Calculated properties

| Compound | Symmetry | Functional | Result |
|---|---|---|---|
| Ga2TeS4 | C2/m | LDA | unit-cell volume 306.2 Å³; number of formula units Z 2 |
| Sc₅GeSe₃S₂ | #8 | PBEsol | unit-cell volume (Z = 2) 447.7 Å³; volume per atom 20.35 Å³ |
| Ca₂AgSb | #225 | r²SCAN | unit-cell volume 428.3 Å³; number of atoms in the cell 16 |
| ordered Sr₂Si₀.₅Ge₀.₅F₈ | #12 | PET-MAD-S 1.6 (machine-learned potential) | unit-cell volume 636.3 Å³; number of atoms in the cell 44 |
| Cs₁₂Ag₆F₁₉ | #11 | r²SCAN | unit-cell volume (Z = 2) 1712 Å³ |
| Cu₂In₂Hf₃Se₈ | #12 | r²SCAN | unit-cell volume (30 atoms) 730.8 Å³ |
| Ca4S3 | R-3m | LDA | unit-cell volume (hexagonal axes) 507.1 Å³; number of formula units Z 3 |
| MgPbGeSnSe₄ | #74 | r²SCAN | unit-cell volume (Z = 4) 806.5 Å³ |
| PTFE | #62 | r2SCAN+rVV10 | unit-cell volume (Z = 4) 122.3 Å³ |
| Ta₄CN | #12 | PBEsol | unit-cell volume (12 atoms) 160.8 Å³ |
| Ti₃GaN | #221 | optB88-vdW | unit-cell volume (Z = 1) 69.12 Å³ |
| CaYPd4Al2 | P-6m2 | r²SCAN | unit-cell volume (8 atoms) 152.6 Å³ |
| Ca₂Y₇Pd₆ | #146 | r²SCAN | unit-cell volume (hexagonal axes, Z = 3) 1109 Å³ |
| ordered Sn₀.₂₅Si₀.₂₅Ge₀.₅ | #6 | HSE06 | unit-cell volume 200.0 Å³; number of atoms in the cell 8; volume per atom 25.00 Å³ |
| MgYZn | #189 | r²SCAN | unit-cell volume (Z = 3) 203.3 Å³ |
| cobalt trichloride | #148 | r2SCAN+rVV10 | unit-cell volume (hexagonal axes) 475.1 Å³; number of formula units Z 6 |
| Ca2Y4SO7 | R3m | r2SCAN+D3(BJ)-ATM | unit-cell volume (hexagonal axes) 697.2 Å³; number of formula units Z 3 |
| TiZrSn₂Sb₂ | #99 | PET-MAD-S 1.6 (machine-learned potential) | unit-cell volume 137.8 Å³; number of formula units Z 1 |
| zirconium monogermanide | #63 | PBEsol | unit-cell volume 149.8 Å³; number of formula units Z 4; volume per atom 18.73 Å³ |
| AlB3N2P2 | P3m1 | GFN1-xTB (tight binding) | unit-cell volume 80.78 Å³; number of atoms in the cell 8 |
| Mn₃Ni₈Cu₂Ga₃ | #123 | r²SCAN | unit-cell volume (Z = 1) 186.7 Å³; volume per atom 11.67 Å³ |
| PdCo2Si6 | P-3m1 | PET-OMAD-S (machine-learned potential) | unit-cell volume (Z = 1) 121.1 Å³ |
| AgInTe2 | I-42d | PET-OMAD-S+D3(BJ) (machine-learned potential) | unit-cell volume (16 atoms) 510.8 Å³ |
| zirconium triselenide | #11 | PBE+D3 | unit-cell volume 184.8 Å³; number of atoms in the cell 8 |
| KLaSn₂O₆ | #123 | MACE-MPA-0 (machine-learned potential) | unit-cell volume (Z = 1) 138.2 Å³; volume per atom 13.82 Å³ |
| Ir₂Ga₅ | #15 | HSE12s | unit-cell volume (28 atoms) 451.2 Å³ |
| Si₃TeO₈ | #5 | MACE-MPA-0 (machine-learned potential) | unit-cell volume (24 atoms) 371.2 Å³ |
| Mn ferrite | #227 | PBEsol | unit-cell volume 538.2 Å³; number of atoms in the cell 56; volume per atom 9.611 Å³ |
| Ra₂MnNpO₆ | #225 | r2SCAN+U | unit-cell volume 620.4 Å³; number of atoms in the cell 40 |
| potassium red bronze (KMo₃O₉) | - | optB86b-vdW | unit-cell volume 705.1 Å³; number of atoms in the cell 52 |
| KSn₄Se₈ | #166 | r²SCAN | unit-cell volume (hexagonal axes) 1303 Å³; number of atoms in the cell 39 |
| RhAl₂ | #225 | PET-OMat-S (machine-learned potential) | unit-cell volume 202.3 Å³; number of formula units Z 4 |